Computed values

Formula  Symmetry  System  Method  Result
CaBi2SnO6  R3  -  GW (G0W0 from r2SCAN)  theoretical smallest direct gap 4.65 eV; quasiparticle weight at the valence band maximum 0.76; Z factor at the conduction band edge 0.81; theoretical electronic band gap Eg with SOC included 4.05 eV; theoretical minimum direct band gap with spin-orbit coupling 4.12 eV
GaAl5N5P  P3m1  +1% biaxial strain parallel to (0001)  DFT-HSE06  electronic DOS in a window of about ±0.4 eV centered on the Fermi energy 0.048 states/eV per atom
MnPtAu2  P4/mmm  -  DFT-r2SCAN  DOS at EF 0.20 per eV per atom
RbKTl2I4  P2/m  -  r2SCAN shifted to the HSE06 gap + SOC  threshold energy for direct absorption of 1 per micrometer 3.45 eV; theoretical absorption onset relative to the band gap 0.09 eV; threshold energy for direct absorption of 10 per micrometer 3.87 eV; direct absorption coefficient at 589 nm 0.00 per μm; η_max of an ideal 0.5 μm thick solar cell (direct transitions only) 1.5 %